Simulation summary

| crystal | symmetry | method | unit-cell volume (Z = 2) [Å³] | volume per atom [Å³] |
|---|---|---|---|---|
| Ti2FeHg2 | I4/mmm | r2SCAN | 173.1 | 17.31 |